As measured, LiNO3 (R-3c) has a density of 2.31 g/cm³. With DFT (r2SCAN), we obtain for LiNO3 (R-3c) a distance to the convex hull of 0.0 meV atom⁻¹, a cohesive energy of the solid of 4.01 eV atom⁻¹ and a mass density of 2.42 g cm⁻³. With DFT (r2SCAN), we obtain for hexagonal LaMg₁₄Y (P-6m2, hexagonal) an average net Bader charge per La atom of -0.90 e, an average net Bader charge per Y atom of -0.82 e and an average net Bader charge per Mg atom of 0.12 e. Calculations on hole-type charge carriers in rhombohedral Al₃O₇P (R3m, rhombohedral) with HSE06 + SOC yield a Seebeck coefficient at 900 K and a carrier concentration of 1e+18 cm⁻³ of 858 uV/K, a Seebeck coefficient at 900 K and a carrier concentration of 1e+19 cm⁻³ of 659 uV/K, a Seebeck coefficient at 900 K and a carrier concentration of 1e+20 cm⁻³ of 461 uV/K and a Seebeck coefficient at 900 K and a carrier concentration of 1e+21 cm⁻³ of 265 uV/K. Calculations on Nb₂O₅ (001) on CuInSe₂ (110), fit 2 with r2SCAN+rVV10 yield an interface separation energy of 0.410 J/m^2, a shortest interatomic distance across the interface of 2.19 Å and a dipole potential step across the interface of 0.608 eV. Calculations on RbLiMgSe2 (C2/m) with r2SCAN+rVV10 yield a distance to the convex hull of 13 meV atom⁻¹, a cohesive energy of the solid of 3.42 eV atom⁻¹ and a mass density of 3.47 g cm⁻³. Calculations on monoclinic RhSi₂Ta₂ (C2/m, monoclinic) with DFT (r2SCAN) yield a Ta 5d orbital occupancy per atom of 4.1, a mean energy of the filled tantalum 5d states measured from the Fermi level of -2.84 eV, a Rh 4d orbital occupancy per atom of 8.4, a mean energy of the filled rhodium 4d states measured from the Fermi level of -3.75 eV, a Si 3p orbital occupancy per atom of 2.9 and a mean energy of the filled silicon 3p states measured from the Fermi level of -4.59 eV. With r2SCAN+rVV10, we obtain for GeSb₂Te₄ (0001) on Bi₂Te₂S (0001) an interface separation energy of 0.318 J/m^2 and a shortest interatomic distance across the interface of 3.91 Å. With DFT (PBEsol), we obtain for monoclinic BeBr₃Tl (C2/m, monoclinic) a computed direct gap Eg,dir of 3.527 eV. Calculations on orthorhombic Au₃Er (Pmmn, orthorhombic) with DFT (r2SCAN) yield an ωp of 5.0 eV, a Fermi velocity vF (rms) of 0.76 ×10⁶ m/s, a total density of states at EF (spin up + spin down) of 0.32 per eV per atom, a λ of 0.33, an electron–phonon transport coupling constant λtr of 0.33 and an energy below which phonons contribute 50% of the transport coupling constant λtr of 8.0 meV. With DFT (r2SCAN), we obtain for AgCu2AsS4 (I-42m) a band gap pressure coefficient of 42.5 meV/GPa, a computed band-gap deformation potential dE_g/d ln V of -3.15 eV, a computed direct-gap volume deformation potential aV of -3.15 eV and a hydrostatic bulk modulus of 74.2 GPa. With r2SCAN+rVV10, we obtain for recoil-free γ-ray resonance absorption by osmium-189 in orthorhombic F₅OOs (Pnma, orthorhombic) an Os IS (vs. 189Ir source) of -1.83 mm/s. With DFT (r2SCAN), we obtain for monoclinic La₂O₁₁Ti₄ (C2/c, monoclinic) a conduction-band effective mass of 8.70 m0.